## BiBa2F2 in No. 139
r²SCAN+rVV10, harmonic, at constant volume results
molar heat capacity at constant volume at 298 K (harmonic, r²SCAN): 118.5 J/(mol K)

## amorphous Co38Ni33B29
DFT-r2SCAN results
remark: a learned potential made the glass
S_vib(300 K): 2.83 k_B per atom
ZPVE: 53.8 meV/atom

## Au4IrRh3La8 in No. 166
DFT-r2SCAN results
distance to the convex hull: 39 meV/atom
E_coh per atom: 5.11 eV/atom
density of states at the Fermi level: 0.47 per eV per atom
unenhanced Sommerfeld coefficient γ: 17.8 mJ/(mol K²)
crystallographic density Dx: 8.97 g/cm^3
formation energy with SOC: -0.815 eV/atom

## PbCs in No. 142
DFT-r2SCAN results
CV at 50 K: 40.4 J/(mol K)
CV at 100 K: 47.0 J/(mol K)
CV at 200 K: 49.2 J/(mol K)
CV at 298 K: 49.6 J/(mol K)
CV at 600 K: 49.8 J/(mol K)
CV at 1000 K: 49.8 J/(mol K)

## Pd5Ir4 in No. 139
PBEsol+DMFT results
Sommerfeld constant: 22.896 mJ/(mol K²)

## molybdenum triboride (MoB3) in No. 166, biaxial ε∥ = +0.8%, (0001) plane
PBEsol+DMFT results
Sommerfeld constant: 1.168 mJ/(mol K²)

## CdHgMg2Se4 in No. 121
r²SCAN+rVV10 results
50 K vibrational entropy: 60.8 J/(mol K)
100 K vibrational entropy: 133.6 J/(mol K)
200 K vibrational entropy: 242.4 J/(mol K)
298 K vibrational entropy: 315.2 J/(mol K)
600 K vibrational entropy: 450.4 J/(mol K)
1000 K vibrational entropy: 551.2 J/(mol K)

## rhodonite (manganese metasilicate) (MnSiO3)
r²SCAN+U results
50 K vibrational entropy: 5.0 J/(mol K)
100 K vibrational entropy: 21.0 J/(mol K)
200 K vibrational entropy: 56.0 J/(mol K)
298 K vibrational entropy: 86.5 J/(mol K)
600 K vibrational entropy: 155.5 J/(mol K)
1000 K vibrational entropy: 214.0 J/(mol K)
lab value: standard entropy = 100.5 J/(mol K) (rhodonite, 298.15 K)